Zn4SSe2Te in Pmm2, No. 25
functional: GGA-PBEsol
volume of the unit cell: 182.2 Å³
number of atoms in the cell: 8

In2GaAlAs4 in Pmm2
functional: PBE+D3
volume of the conventional unit cell (8 atoms): 207.0 Å³

HfMn2Sb2 in I4/mmm
functional: GGA-PBEsol
unit cell volume: 187.5 Å³
number of formula units Z: 2

zirconium cobalt germanide (ZrCoGe) in Pnma, No. 62
functional: PET-OMat-S (machine-learned potential)
conventional cell volume: 187.0 Å³
number of formula units Z: 4

intermetallic Fe2PtNi in Pmmm, No. 47
functional: SevenNet-l3i5 (machine-learned potential)
remark: doubtful: it relaxed to a cell whose proportions differ from the given one's by over 8%
volume of the unit cell (Z = 1): 51.28 Å³

MgInBi in Pnma
functional: PET-OMat-S (machine-learned potential)
unit cell volume (Z = 4): 354.2 Å³

calcium chromium fluoride (CaCrF6) in R-3, No. 148
functional: HSE
unit cell volume (hexagonal axes): 384.2 Å³
number of formula units Z: 3
volume per atom: 16.01 Å³

In3Al2N3Sb2 in R3m
functional: GGA-PBEsol
cell volume V (hexagonal axes): 571.0 Å³
number of formula units Z: 3
volume per atom: 19.03 Å³

KAs in P212121
functional: PET-OMAD-S (machine-learned potential)
unit cell volume: 492.3 Å³
number of atoms in the cell: 16

InSbSe2Te in R3m, No. 160
functional: LDA
unit-cell volume (hexagonal axes): 393.7 Å³
number of formula units Z: 3

AlPt5P in P4/mmm
functional: GGA-PBEsol
unit cell volume: 103.4 Å³
number of atoms in the cell: 7

indium gallium nitride (In2GaN3) in P-3m1, No. 164
functional: GGA-PBE
cell volume: 72.57 Å³
number of formula units Z: 1

intermetallic Mg2La in Immm, No. 71
functional: GGA-PBE
conventional cell volume (6 atoms): 167.9 Å³

Sc4BBr3Cl2 in C2/m, No. 12
functional: r²SCAN
conventional cell volume (Z = 2): 454.2 Å³
volume per atom: 22.71 Å³

cesium manganese chloride (Cs2MnCl6) in Fm-3m, No. 225
functional: r²SCAN+U+rVV10
unit cell volume (Z = 4): 1031 Å³

SnGeO4 in Cmmm, No. 65
functional: r²SCAN
cell volume V: 128.0 Å³
number of atoms in the cell: 12
volume per atom: 10.67 Å³

intermetallic CaCu2Au3 in P6/mmm, No. 191
functional: r²SCAN
cell volume (6 atoms): 110.5 Å³

orthorhombic tridymite (silicon(IV) oxide) in C2221, No. 20
functional: PBE+D3(BJ)
unit cell volume: 319.3 Å³
number of formula units Z: 8

cesium silver cobalt fluoride (Cs2AgCoF6) in Fm-3m, No. 225
functional: GGA-PBEsol
conventional cell volume: 656.9 Å³
number of formula units Z: 4
volume per atom: 16.42 Å³

Cd2Ge3TeS5 in Cc, No. 9
functional: r²SCAN
cell volume (44 atoms): 1179 Å³

Si5C4Ge in I-4m2
functional: r²SCAN
unit cell volume: 238.5 Å³
number of atoms in the cell: 20

CdZnSSe in R3m
functional: GGA-PBE
volume of the conventional unit cell (hexagonal axes, 12 atoms): 297.8 Å³
volume per atom: 24.81 Å³

Ba5Sr2Au in Cmc21
functional: r²SCAN
cell volume V (Z = 8): 3483 Å³
volume per atom: 54.42 Å³

thallium uranium fluoride (TlUF6) in R-3, No. 148
functional: HSE
unit cell volume (hexagonal axes): 457.1 Å³
number of formula units Z: 3
volume per atom: 19.05 Å³